compound, symmetry, theory, conduction-band mass along the layers [m_0], electron density-of-states effective mass [m_0], conduction-band effective DOS at 300 K [cm⁻³], energy separation to the next conduction band [eV], hole mass [m_0], in-plane m_h* [m_0]
Nb2AsS10, P21212, r²SCAN+rVV10, 1.1, 1.1, 2.8e+19, 0.00, 3.0, 2.1